Simulation summary

BaCaPd4As4 (I4/mmm) / r2SCAN / conventional cell volume: 413.3 Å³ / number of atoms in the cell: 20
ScAlTa2O8 (I-4) / r2SCAN / conventional cell volume (24 atoms): 245.4 Å³
VWGe4 (Pmc2_1) / r2SCAN / conventional cell volume: 184.9 Å³ / number of formula units Z: 2 / volume per atom: 15.41 Å³
Pt4SSe7 (P3m1) / r²SCAN+D3(BJ) / conventional cell volume: 248.6 Å³ / number of formula units Z: 1 / volume per atom: 20.72 Å³
Al4PN2Sb (Pm) / vdW-DF3-opt1 / conventional cell volume: 124.6 Å³ / number of atoms in the cell: 8
Li5N (P4_2/mnm) / r2SCAN / conventional cell volume (24 atoms): 389.3 Å³ / volume per atom: 16.22 Å³
RbCsPtF6 (P312) / SOGGA / conventional cell volume (Z = 1): 197.8 Å³
Cd6S5Se (P-3m1) / HSE06 / conventional cell volume (Z = 1): 248.5 Å³
GeBr3Cl (P6_3mc) / rev-vdW-DF2 / conventional cell volume: 335.9 Å³ / number of atoms in the cell: 10
Ca4Ag4Te4I3Cl (Cm) / rev-vdW-DF2 / conventional cell volume (32 atoms): 1003 Å³ / volume per atom: 31.34 Å³
InGa2BAs4 (R3m) / LDA / conventional cell volume (hexagonal axes): 517.7 Å³ / number of formula units Z: 3
Er4PrNi3Al12 (R-3m) / PBE / conventional cell volume (hexagonal axes): 1123 Å³ / number of atoms in the cell: 60
BeB2Se4 (I-42m) / r2SCAN / conventional cell volume: 236.3 Å³ / number of formula units Z: 2 / volume per atom: 16.88 Å³
Hf2CuGa (Amm2) / N12 / conventional cell volume (Z = 2): 138.9 Å³
LiAlOS (P4/nmm) / r2SCAN / conventional cell volume (Z = 2): 113.3 Å³
CaLaO(BO3) (Pnma) / r2SCAN / conventional cell volume: 403.2 Å³ / number of formula units Z: 4
AuCuSnBi (P3m1) / r2SCAN / conventional cell volume: 88.85 Å³ / number of formula units Z: 1 / volume per atom: 22.21 Å³
Na2ZrGeO5 (P2_1/c) / r2SCAN / conventional cell volume (72 atoms): 950.4 Å³
Li2BrI (I-42d) / PBEsol / conventional cell volume: 447.0 Å³ / number of formula units Z: 4 / volume per atom: 27.94 Å³
MgHg4Cd3 (I4/mmm) / r2SCAN / conventional cell volume: 360.2 Å³ / number of formula units Z: 2
Sr3Ga4 (Immm) / r2SCAN / conventional cell volume (Z = 2): 403.8 Å³
GaInO3 (R32) / MACE-MPA-0 (machine-learned potential) / conventional cell volume (hexagonal axes): 346.5 Å³ / number of formula units Z: 6 / volume per atom: 11.55 Å³
SrLa2PbO6 (R-3) / MACE-MPA-0 (machine-learned potential) / conventional cell volume (hexagonal axes, Z = 3): 519.0 Å³
Tl2SnSe4 (P21/c) / r2SCAN / conventional cell volume: 948.6 Å³ / number of formula units Z: 4 / volume per atom: 33.88 Å³
Ti2AgAl (P4/mmm) / PET-OMat-S (machine-learned potential) / conventional cell volume: 66.54 Å³ / number of atoms in the cell: 4
MoPt2-type VPt2 / AM05 / conventional cell volume: 84.54 Å³ / number of atoms in the cell: 6
BeAg2SiTe3S (P1) / MACE-MPA-0 (machine-learned potential) / conventional cell volume: 209.7 Å³ / number of formula units Z: 1
CaAuGa (Pnma) / PBEsol / conventional cell volume: 250.4 Å³ / number of atoms in the cell: 12
Mn3Si (Pm-3n) / PBEsol / conventional cell volume (Z = 2): 84.85 Å³ / volume per atom: 10.61 Å³
ZrS2 (Fd-3m) / PBEsol / conventional cell volume: 1092 Å³ / number of atoms in the cell: 48
LiCa3RuO6 (R-3c) / r2SCAN / conventional cell volume (hexagonal axes, Z = 6): 786.7 Å³
MgPbP2 (I-42d) / vdW-DF-cx / conventional cell volume: 433.1 Å³ / number of formula units Z: 4